Computed values

Task: estimate the r²SCAN result for 1:2 ordered perovskite Ba3MgNb2O9.
Answer: electric field gradient (EFG) Vzz at magnesium nuclei -0.111 ×10²¹ V/m², EFG asymmetry parameter η at the Mg site 0.00, abs(CQ) for Mg 0.533 MHz, maximum magnesium nuclear quadrupole resonance (NQR) frequency 0.160 MHz, electric field gradient (EFG) Vzz at niobium nuclei 0.91 ×10²¹ V/m² and EFG asymmetry parameter η at the Nb site 0.00

Task: estimate the r²SCAN+rVV10 result for Na3La2TmTe6 (C2/m).
Answer: formation energy per atom -1.60 eV per atom

Q: What does r²SCAN give for CsAg2Hg2F7 (I4/mmm)?
A: The ε″ (interband, 3 eV) is 0.53 and the ε″ (interband, 5 eV) is 1.7.

Q: What does Boltzmann equation in PET-OMat, on a structure that the potential relaxed and DFT didn't give for Ag2 Mn1 Ni1 O4 (P2/m, monoclinic) (temperature: 300)?
A: The directionally averaged lattice contribution to the thermal conductivity at 300 K (MLFF + BTE) is 17.53 W/m·K, the phonon thermal conductivity in the direction of highest conductivity at 300 K from Boltzmann transport calculations with an ML potential is 22.54 W/m·K, the Boltzmann-transport lattice thermal conductivity κl along the poorest-conducting direction at 300 K from a machine-learned force field is 13.90 W/m·K, the ratio of maximum to minimum directional lattice thermal conductivity at 300 K from the Boltzmann transport equation with a machine learning interatomic potential is 1.62, the Tr(κL)/3 of the isotope-pure crystal at 300 K from the phonon Boltzmann equation with an ML interatomic potential is 17.89 W/m·K and the average phonon linewidth-to-frequency ratio at 300 K from the Boltzmann transport equation with a machine-learned interatomic potential is 1.10 %.